MoNa₂F₅ [P4/mmm, tetragonal] / DFT (PBEsol) (remark: not the ground state) / volume of the conventional unit cell (8 atoms): 135.3 Å³ / volume per atom: 16.91 Å³
Al₂In₃AsSb₄ [R3m, rhombohedral] / DFT (PBEsol) / volume of the conventional unit cell (hexagonal axes): 931.0 Å³ / number of formula units Z: 3
Mn₃Rb₂O₄ [Ibam, orthorhombic] / r2SCAN meta-GGA / volume of the conventional unit cell (36 atoms): 577.1 Å³ / volume per atom: 16.03 Å³
CaCd2Zn2Se5 [R3m] / HSE06 hybrid DFT / volume of the conventional unit cell (hexagonal axes, Z = 3): 832.1 Å³ / volume per atom: 27.74 Å³
K₂Rb₃I₅ [Immm, orthorhombic] / DFT-LDA / volume of the conventional unit cell: 795.6 Å³ / number of atoms in the cell: 20 / volume per atom: 39.78 Å³
antiperovskite Ca₃NSb / r²SCAN+rVV10 / volume of the conventional unit cell (Z = 1): 113.6 Å³ / volume per atom: 22.71 Å³
HgLi₂Rb₃F₉ [P-3m1, trigonal] / r2SCAN meta-GGA / volume of the conventional unit cell (15 atoms): 228.2 Å³ / volume per atom: 15.21 Å³
Ga4AsP3 [Cm] / r2SCAN meta-GGA / volume of the conventional unit cell: 333.3 Å³ / number of atoms in the cell: 16
Cu₄I₃Cl [P-43m, cubic] / DFT (PBEsol) / volume of the conventional unit cell (8 atoms): 194.2 Å³ / volume per atom: 24.27 Å³
PtNi3SiGe3 [Pm] / DFT (PBE) / volume of the conventional unit cell: 114.4 Å³ / number of formula units Z: 1
Ga₂CdMgBa [F222, orthorhombic] / r2SCAN meta-GGA / volume of the conventional unit cell (Z = 12): 1517 Å³ / volume per atom: 25.29 Å³
polar orthorhombic hafnium(IV) oxide [Pca2₁, orthorhombic] / DFT (PBEsol) / volume of the conventional unit cell: 130.6 Å³ / number of formula units Z: 4